DFT results

| compound | symmetry | theory | remark | result |
|---|---|---|---|---|
| tetragonal SmNi4Sn2 intermetallic | #140 | GGA-PBEsol | - | cell volume V (28 atoms) 452.4 Å³ |
| PbGe | Imm2 | r²SCAN | - | cell volume V 381.0 Å³; number of formula units Z 6; volume per atom 31.75 Å³ |
| Mg4Sc6HfZr | I4/mmm | SOGGA | - | volume of the unit cell (24 atoms) 546.1 Å³; volume per atom 22.76 Å³ |
| L12 TiCo$_3$ | Pm$\bar{3}$m | GGA-PBEsol | - | unit cell volume 44.46 Å³; number of atoms in the cell 4 |
| ZrSi$_2$N$_4$ | Fd$\bar{3}$m | PET-OMAD-S (machine-learned potential) | - | volume of the conventional unit cell 562.9 Å³; number of atoms in the cell 56; volume per atom 10.05 Å³ |
| Co2Pt2Cu3 | I4mm | r²SCAN | - | unit cell volume 176.5 Å³; number of formula units Z 2 |
| SrAg$_5$In | I$\bar{4}$m2 | GGA-PBEsol | - | volume of the conventional unit cell 283.5 Å³; number of atoms in the cell 14 |
| BaZnIn | C2/m | PET-OMat-S (machine-learned potential) | - | unit-cell volume 363.4 Å³; number of formula units Z 4 |
| Cd$_2$Zn$_2$TeS$_3$ | Cm | MACE-MPA-0 (machine-learned potential) | - | unit cell volume (16 atoms) 405.4 Å³ |
| Np$_3$Ru$_2$Bi | P4/mmm | GGA-PBE | - | cell volume V 265.3 Å³; number of formula units Z 2 |
| VCrFe$_4$Pt$_{18}$ | I4/mmm | PET-OMat-S (machine-learned potential) | not the ground state | unit-cell volume 715.8 Å³; number of formula units Z 2; volume per atom 14.91 Å³ |
| TaNbO5 | P2/m | LDA | - | volume of the conventional unit cell 189.1 Å³; number of atoms in the cell 14 |
| K$_2$EuPt$_2$ | P$\bar{3}$m1 | GGA-PBE | - | volume of the unit cell (5 atoms) 153.8 Å³; volume per atom 30.77 Å³ |
| Cd$_4$SnSe$_4$Te | R3m | GGA-PBEsol | - | unit cell volume (hexagonal axes, 30 atoms) 723.6 Å³ |
| Ti$_2$Al$_2$C | P$\bar{3}$m1 | r2SCAN+D4 | - | conventional cell volume 70.55 Å³; number of formula units Z 1 |
| KYbSiS$_4$ | P2$_1$ | rev-vdW-DF2 | - | volume of the unit cell (14 atoms) 335.9 Å³ |
| GaSiAsSe | P-6m2 | vdW-DF3-opt2 | - | conventional cell volume (Z = 2) 189.1 Å³; volume per atom 23.64 Å³ |
| CaRhSi | P4/nmm | PET-OMAD-S (machine-learned potential) | - | unit cell volume (6 atoms) 115.1 Å³ |
| InSn$_2$Te$_4$ | I$\bar{4}$2d | GGA-PBEsol | - | conventional cell volume 930.1 Å³; number of atoms in the cell 28 |
| W$_7$Nb | Pm$\bar{3}$ | GFN1-xTB (tight binding) | - | cell volume 139.3 Å³; number of formula units Z 1; volume per atom 17.42 Å³ |
| PaCl$_4$ | I4$_1$/amd | SevenNet-0 (machine-learned potential) | - | conventional cell volume 552.5 Å³; number of formula units Z 4 |
| SiGe | Amm2 | GGA-PBE | - | unit cell volume (16 atoms) 351.7 Å³ |
| MnAl$_5$ | P$\bar{6}$2m | LDA | - | volume of the conventional unit cell 82.45 Å³; number of atoms in the cell 6 |
| Mg$_2$CdZn$_5$O$_8$ | Cm | GGA-PBEsol | - | unit cell volume 395.4 Å³; number of atoms in the cell 32 |